At the PBEsol level, CsRbKIrBr6 in F-43m (remark: doubtful: the cell and its end members may not have kept one structure) shows a ΔE<sub>mix</sub> vs. Fm-3m Cs<sub>2</sub>KIrBr<sub>6</sub> and Fm-3m Rb<sub>2</sub>KIrBr<sub>6</sub> of 0.200 meV/atom.